With r²SCAN+rVV10 with HSE06 band edges, we obtain for the Pd(111)/Y$_{2}$SiO$_{5}$(001) (X2 oxyorthosilicate type) interface an electron barrier height of 3.97 eV.
With r²SCAN+rVV10 with HSE06 band edges, we obtain for a cubic TiN(100)/hexagonal CaAgP(10$\bar{1}$0) Schottky contact (remark: this method failed a lab check: a barrier's change between two metals on one substrate) an electron barrier height of 0.156 eV and a hole barrier height of -0.0140 eV.
Calculations on 4H-SiC(000$\bar{1}$) covered by PdGa$_{5}$ with r²SCAN with HSE06 band edges (remark: this method failed its lab check) yield an electron barrier height of 2.40 eV and a hole barrier height of 0.73 eV.
Calculations on AlGaAs$_{2}$(001) covered by Ni$_{2}$Si with r²SCAN with HSE06 band edges (remark: this method failed a lab check: a barrier's change between two contacts on one III–V crystal; this method failed a lab check: a barrier's change between two nitrides or other such compounds on Si or Ge) yield an electron barrier height of 1.00 eV and a hole barrier height of 0.73 eV.
With r²SCAN+rVV10 with HSE06 band edges, we obtain for monolayer SnS2 on NbC(100) (remark: the sheet didn't stay whole; this method failed a lab check: a barrier's change between two contacts, against spectra) an electron barrier height of 0.103 eV and a hole barrier height of 2.36 eV.
With r²SCAN+rVV10 with HSE06 band edges, we obtain for a fcc Pt(100)/tetragonal BiOCl(001) Schottky contact (remark: this method failed a lab check: a barrier's change between two metals on one substrate) an electron barrier height of -0.0853 eV and a hole barrier height of 3.45 eV.
Calculations on GaN(000$\bar{1}$) covered by Zr$_{2}$Ga with r²SCAN with HSE06 band edges (remark: this method failed its lab check) yield an electron barrier height of 0.67 eV and a hole barrier height of 2.48 eV.
With r²SCAN with HSE06 band edges, we obtain for Ge(111) covered by YZn$_{12}$ (remark: this method failed its lab check) an electron barrier height of 0.41 eV and a hole barrier height of 0.24 eV.
With r²SCAN with HSE06 band edges, we obtain for Ga$_{2}$AsSb(110) covered by PdSi (remark: this method failed a lab check: a barrier's change between two contacts on one III–V crystal; this method failed a lab check: a barrier's change between two nitrides or other such compounds on Si or Ge) an electron barrier height of 0.21 eV and a hole barrier height of 0.20 eV.
Calculations on a cubic HoTe(100)/hexagonal CdS(10$\bar{1}$0) Schottky contact with r²SCAN+rVV10 with HSE06 band edges (remark: this method failed a lab check: a barrier's change between two metals on one substrate; 4f levels left out) yield an electron barrier height of 0.26 eV and a hole barrier height of 1.93 eV.
With r²SCAN+rVV10 with HSE06 band edges, we obtain for a TiSi$_{2}$(001) [Fddd]/tetragonal ZnSiAs$_{2}$(110) Schottky contact (remark: this method failed a lab check: a barrier's change between two metals on one substrate) an electron barrier height of 1.01 eV and a hole barrier height of 0.679 eV.
With r²SCAN with HSE06 band edges, we obtain for Si(111) covered by WSi$_{2}$ an electron barrier height of 0.588 eV and a hole barrier height of 0.531 eV. In experiments on WSi2 on Si, the Schottky barrier for electrons is 0.67 eV (n-type) and the Schottky barrier for holes is 0.43 eV (p-type Si).
With r²SCAN with HSE06 band edges, we obtain for Ga$_{2}$AsSb(001) covered by NiSi$_{2}$ (remark: this method failed a lab check: a barrier's change between two contacts on one III–V crystal; this method failed a lab check: a barrier's change between two nitrides or other such compounds on Si or Ge) an electron barrier height of 0.16 eV and a hole barrier height of 0.26 eV.
Calculations on a rhombohedral MoB$_{2}$(01$\bar{1}$2)/tetragonal LuVO$_{4}$(100) Schottky contact with r²SCAN+rVV10 with HSE06 band edges (remark: this method failed a lab check: a barrier's change between two metals on one substrate) yield an electron barrier height of 0.47 eV and a hole barrier height of 3.95 eV.
Calculations on a cubic ScPd$_{3}$(110)/cubic MgAl$_{2}$O$_{4}$(110) Schottky contact with r²SCAN+rVV10 with HSE06 band edges (remark: this method failed a lab check: a barrier's change between two metals on one substrate) yield an electron barrier height of 3.06 eV and a hole barrier height of 4.21 eV.
Calculations on TiZn2 on H-terminated diamond(001) with r²SCAN with HSE06 band edges (remark: this method failed its lab check) yield an electron barrier height of 4.94 eV and a hole barrier height of 0.36 eV.
Calculations on a hexagonal PtSn(10$\bar{1}$0)/half-Heusler NdPdBi(110) Schottky contact with r²SCAN+rVV10 with HSE06 band edges (remark: this method failed a lab check: a barrier's change between two metals on one substrate; 4f levels left out) yield an electron barrier height of 0.34 eV and a hole barrier height of -0.13 eV.
With HSE06, we obtain for Ga-doped PtGe$_{2}$(100)/Ge(001) interface (Ga on Ge site) (1.55 x 10^14 cm^-2) (remark: the Fermi level reaches a band edge; an idealized interface; the same calculation in r2SCAN failed its lab check) an electron Schottky barrier height of 0.85 eV and a hole barrier height of -0.10 eV.
Calculations on ZrIr2 on Si(111) with r²SCAN with HSE06 band edges (remark: this method failed its lab check) yield an electron barrier height of 0.53 eV and a hole barrier height of 0.59 eV.
With r²SCAN+rVV10 with HSE06 band edges, we obtain for a bcc Ta(110)/orthorhombic Sb$_{2}$Se$_{3}$(100) Schottky contact (remark: this method failed a lab check: a barrier's change between two metals on one substrate) an electron barrier height of 0.65 eV and a hole barrier height of 0.69 eV.
With r²SCAN+rVV10 with HSE06 band edges, we obtain for Fd-3m NdMg2(111) on R-3c InF3(0001) (remark: this method failed a lab check: a barrier's change between two metals on one substrate; 4f levels left out) an electron barrier height of 0.14 eV and a hole barrier height of 6.30 eV.
With r²SCAN+rVV10 with HSE06 band edges, we obtain for a fcc Cu(111)/trigonal ZrS$_{2}$(0001) Schottky contact (remark: this method failed a lab check: a barrier's change between two metals on one substrate) an electron barrier height of 0.214 eV and a hole barrier height of 1.46 eV.
With r²SCAN with HSE06 band edges, we obtain for CdTe(001) covered by La$_{4}$Rh$_{3}$ (remark: this method failed its lab check) an electron barrier height of -0.29 eV and a hole barrier height of 1.53 eV.
Calculations on a cubic ZrN(100)/orthorhombic Ba$_{2}$ZnSb$_{2}$(010) Schottky contact with r²SCAN+rVV10 with HSE06 band edges (remark: this method failed a lab check: a barrier's change between two metals on one substrate) yield an electron barrier height of 0.12 eV and a hole barrier height of 0.50 eV.
With r²SCAN with HSE06 band edges, we obtain for AlP(001) covered by Ti$_{3}$Rh$_{5}$ (remark: this method failed its lab check) an electron barrier height of 0.70 eV and a hole barrier height of 1.56 eV.
With r²SCAN+rVV10 with HSE06 band edges, we obtain for a tetragonal CuAl$_{2}$(110)/trigonal CaCd$_{2}$Sb$_{2}$(0001) Schottky contact (remark: this method failed a lab check: a barrier's change between two metals on one substrate) an electron barrier height of 0.63 eV and a hole barrier height of -0.05 eV.
Calculations on the W(110)/Y$_{2}$O$_{3}$(110) (bixbyite type) interface with r²SCAN+rVV10 with HSE06 band edges yield an electron barrier height of 1.94 eV.
Calculations on ScSb on AlGaN2(0001) with r²SCAN with HSE06 band edges (remark: this method failed its lab check) yield an electron barrier height of 2.37 eV and a hole barrier height of 1.82 eV.
Calculations on P-6m2 NbN(10-10) on R-3m CdCN2(11-20), fit 2 with r²SCAN+rVV10 with HSE06 band edges (remark: this method failed a lab check: a barrier's change between two metals on one substrate) yield an electron barrier height of 2.76 eV and a hole barrier height of 0.834 eV.
Calculations on Fd-3m LiGa(110) on P21/c Sr2B2O5(001) with r²SCAN+rVV10 with HSE06 band edges (remark: this method failed a lab check: a barrier's change between two metals on one substrate) yield an electron barrier height of 2.27 eV and a hole barrier height of 3.89 eV.
With r²SCAN with HSE06 band edges, we obtain for Ge(110) covered by LaSn$_{3}$ (remark: this method failed its lab check) an electron barrier height of 0.53 eV and a hole barrier height of 0.12 eV.
With r²SCAN+rVV10 with HSE06 band edges, we obtain for a fcc Pd(100)/orthorhombic AlGaN$_{2}$(010) [wurtzite (10-10)] Schottky contact (remark: this method failed a lab check: a barrier's change between two metals on one substrate) an electron barrier height of 2.57 eV and a hole barrier height of 1.82 eV.